Calculated properties

When orthorhombic TaTi$_{2}$PtSi$_{4}$ [Pmmm, no. 47] is calculated with PBEsol, the conventional cell volume is 116.0 Å³, the number of formula units Z is 1 and the volume per atom is 14.50 Å³.
We ran r2SCAN+rVV10 on Ba3(BO3)As [P63/mmc] and found that its volume of the unit cell is 363.2 Å³ and its number of atoms in the cell is 16.
When orthorhombic carbon disulfide (CS$_{2}$) [Pnma, no. 62] is calculated with r2SCAN+D3(BJ), the unit cell volume (Z = 4) is 311.6 Å³.
We ran HISS on BeHgGeSe4 [I-4] and found that its conventional cell volume is 333.9 Å³ and its number of formula units Z is 2.